formula  space group  theory  coefficient of linear thermal expansion parallel to c at 300 K (machine learning force field) [ppm/°C]
CdZnSi2P4  #82  a learned potential, quasi-harmonic to first order, on a structure that the potential relaxed and DFT didn't  0.9